Simulation summary

r2SCAN gives Na<sub>5</sub>CuO<sub>2</sub>Te (P4/mmm) ([100]–[001] shear strain: +3.6%) an energy relative to the unstrained cell of 0.833 meV/atom and a shear stress of 0.385 GPa. PET-MAD-S 1.6 (machine-learned potential) gives ZnAl<sub>2</sub>O<sub>4</sub> spinel (Fd-3m) ((001) plane strained biaxially by -0.5%) an energy relative to the unstrained cell of 0.420 meV/atom and a mean in-plane stress, positive in tension of -1.435 GPa. PBEsol predicts that GaAlAs2 (P3m1) (+1% biaxial strain in the (0001) plane) has an energy relative to the unstrained cell of 2.156 meV/atom and a mean in-plane stress, positive in tension of 1.573 GPa. MACE-MPA-0 (machine-learned potential) gives the Ir-Ni compound Ir<sub>2</sub>Ni (P-3m1) ((11-20) plane strained biaxially by +0.75%) an energy relative to the unstrained cell of 2.668 meV/atom and a mean in-plane stress, positive in tension of 4.174 GPa. LDA gives Al<sub>3</sub>B<sub>2</sub>P<sub>3</sub>As<sub>2</sub> (R3m) ((0001) plane strained biaxially by +1.5%) an energy relative to the unstrained cell of 4.767 meV/atom and a mean in-plane stress, positive in tension of 2.889 GPa. Stillinger-Weber (force field) gives HgZn2CdSSe3 (Cm) (-0.75% biaxial strain in the (001) plane) an energy relative to the unstrained cell of 0.882 meV/atom and a mean in-plane stress, positive in tension of -0.768 GPa. PET-MAD-S 1.6 (machine-learned potential) predicts that stannite Cu2HgSiTe4 (I-42m) (+2% uniaxial strain along [100]) has an energy relative to the unstrained cell of 1.271 meV/atom and a uniaxial stress, positive in tension of 0.739 GPa. PBEsol predicts that MgTl<sub>2</sub>SiTe<sub>4</sub> (I-42m) (+3% uniaxial deformation along [100]) has an energy relative to the unstrained cell of 2.165 meV/atom and a uniaxial stress, positive in tension of 0.750 GPa. GFN1-xTB (tight binding) gives InGa3P3Sb (R3m) (+0.5% biaxial strain in the (0001) plane) an energy relative to the unstrained cell of 0.512 meV/atom and a mean in-plane stress, positive in tension of 0.657 GPa. PBEsol gives tantalum telluride (TaTe<sub>4</sub>) (P4/mcc) ([110]–[001] shear strain: +1.12%) an energy relative to the unstrained cell of 0.098 meV/atom and a shear stress of 0.109 GPa. PBEsol predicts that ordered Ba<sub>0.75</sub>Sr<sub>0.25</sub>C<sub>2</sub> (C2) ([100]–[010] shear strain: +1.8%) has an energy relative to the unstrained cell of 0.584 meV/atom and a shear stress of 0.482 GPa. r2SCAN gives barium strontium titanium oxide (BaSrTi<sub>2</sub>O<sub>6</sub>) (P4mm) ((001) plane strained biaxially by -0.8%) an energy relative to the unstrained cell of 1.733 meV/atom and a mean in-plane stress, positive in tension of -2.648 GPa. rVV10 gives Ge2As2Te5 (P-3m1) (-1.6% biaxial strain in the (10-10) plane) an energy relative to the unstrained cell of 3.759 meV/atom and a mean in-plane stress, positive in tension of -1.337 GPa. r2SCAN gives yttrium scandium gold germanide (YScAu<sub>2</sub>Ge<sub>2</sub>) (P3m1) ((0001) plane strained biaxially by +1.6%) an energy relative to the unstrained cell of 7.459 meV/atom and a mean in-plane stress, positive in tension of 3.705 GPa. PET-OMat-S (machine-learned potential) gives tin germanide (SnGe<sub>2</sub>) (P-3m1) (+1% biaxial strain parallel to (0001), zero out-of-plane strain) an energy relative to the unstrained cell of 2.103 meV/atom and a mean in-plane stress, positive in tension of 1.172 GPa. r²SCAN+rVV10 gives tetragonal PbO (-1% uniaxial deformation along [110]) an energy relative to the unstrained cell of 0.769 meV/atom and a uniaxial stress, positive in tension of -1.255 GPa. HSE06 gives PbSnSSe (R-3m) ((0001) plane strained biaxially by -2%) an energy relative to the unstrained cell of 6.213 meV/atom and a mean in-plane stress, positive in tension of -1.826 GPa. PBEsol predicts that CdMgZnSSe2 (Cc) (-0.75% uniaxial strain along [010]) has an energy relative to the unstrained cell of 0.235 meV/atom and a uniaxial stress, positive in tension of -0.413 GPa. r2SCAN gives KMg4Sb3 (R-3m) (+1% biaxial strain in the (0001) plane) an energy relative to the unstrained cell of 1.661 meV/atom and a mean in-plane stress, positive in tension of 0.858 GPa. r2SCAN predicts that BaMgS<sub>2</sub>O<sub>8</sub> (R-3) ((10-10) plane strained biaxially by +1.2%) has an energy relative to the unstrained cell of 1.229 meV/atom and a mean in-plane stress, positive in tension of 1.268 GPa. PET-OMat-S (machine-learned potential) predicts that ordered Mg<sub>0.25</sub>Cd<sub>0.75</sub>O (Pmmm) ((001) plane strained biaxially by +1.5%) has an energy relative to the unstrained cell of 3.518 meV/atom and a mean in-plane stress, positive in tension of 2.921 GPa. r2SCAN gives tin lead silicide (Sn<sub>2</sub>Pb<sub>3</sub>Si<sub>3</sub>) (Amm2) ((001) plane strained biaxially by +1.5%) an energy relative to the unstrained cell of 3.031 meV/atom and a mean in-plane stress, positive in tension of 1.011 GPa. PET-MAD-S 1.6 (machine-learned potential) predicts that lanthanum yttrium scandium antimonide (La<sub>3</sub>YSc<sub>4</sub>Sb<sub>4</sub>) (I4mm) ([001]–[100] shear strain: +3.6%) has an energy relative to the unstrained cell of 3.057 meV/atom and a shear stress of 0.969 GPa. r2SCAN predicts that ScBiO3 (Cc) (+3% biaxial strain in the (100) plane, other dimensions held) has an energy relative to the unstrained cell of 16.38 meV/atom and a mean in-plane stress, positive in tension of 5.883 GPa. r2SCAN predicts that Pb4CdS4Te (I4/m) (+1% uniaxial strain along [100]) has an energy relative to the unstrained cell of 0.523 meV/atom and a uniaxial stress, positive in tension of 0.666 GPa. PET-MAD-S 1.6+D3(BJ) (machine-learned potential) gives magnesium cadmium mercury sulfide (Mg<sub>2</sub>CdHg<sub>4</sub>S<sub>7</sub>) (R3m) (+1.5% biaxial strain parallel to (0001), zero out-of-plane strain) an energy relative to the unstrained cell of 4.375 meV/atom and a mean in-plane stress, positive in tension of 1.853 GPa. LDA gives BaCu2GeSe4 (I222) (-1.5% biaxial strain in the (001) plane) an energy relative to the unstrained cell of 2.805 meV/atom and a mean in-plane stress, positive in tension of -1.217 GPa. non-SCC DFTB (tight binding) gives orthorhombic tridymite (SiO<sub>2</sub>) (C222<sub>1</sub>) (-0.8% uniaxial deformation along [100]) an energy relative to the unstrained cell of 0.129 meV/atom and a uniaxial stress, positive in tension of -0.370 GPa. r2SCAN gives indium gallium phosphide (InGa<sub>6</sub>P<sub>7</sub>) (Imm2) ((001) plane strained biaxially by +0.8%) an energy relative to the unstrained cell of 1.160 meV/atom and a mean in-plane stress, positive in tension of 1.097 GPa. PBEsol predicts that In<sub>5</sub>P<sub>3</sub>AsSb (Cm) ((001) plane strained biaxially by +1.5%) has an energy relative to the unstrained cell of 3.541 meV/atom and a mean in-plane stress, positive in tension of 1.354 GPa. r2SCAN predicts that antiperovskite Ca<sub>3</sub>SnO (Pm-3m) ((110) plane strained biaxially by +1.5%) has an energy relative to the unstrained cell of 4.487 meV/atom and a mean in-plane stress, positive in tension of 2.084 GPa. r2SCAN gives Sc<sub>2</sub>W<sub>2</sub>BC<sub>2</sub> (P1) (+1.6% biaxial strain parallel to (001), zero out-of-plane strain) (remark: doubtful) an energy relative to the unstrained cell of 9.409 meV/atom.